Simulation summary

With r2SCAN+U+rVV10, we obtain for Pb2CuO4H4Cl2 [P4mm, no. 99] a formation energy from the elements of -1.2 eV atom⁻¹.
With r2SCAN, we obtain for Ga3Au2Zr2 [Cmcm, no. 63] a formation energy from the elements of -0.5 eV atom⁻¹.
Calculations on Ba2MgAl7 [P-4m2] with LDA yield a formation energy from the elements of -0.3 eV atom⁻¹.
With r2SCAN+U, we obtain for UAcCa2O6 [R3, no. 146] a formation energy from the elements of -3.5 eV atom⁻¹.
With PET-OMat-S+D3(BJ) (machine-learned potential), we obtain for Mn2Cd3SeTe4 [I-4m2, no. 119] (remark: not the ground state) a formation energy from the elements of -0.3 eV atom⁻¹.
With MACE-MPA-0 (machine-learned potential), we obtain for TaTiAl [P4/nmm, no. 129] a formation energy from the elements of -0.2 eV atom⁻¹.
With r2SCAN+rVV10, we obtain for CeTl2As2O6 [C2/m, no. 12] a formation energy from the elements of -1.8 eV atom⁻¹.
With BEEF-vdW, we obtain for ZnNiV4 [P4/mmm, no. 123] a formation energy from the elements of -0.1 eV atom⁻¹.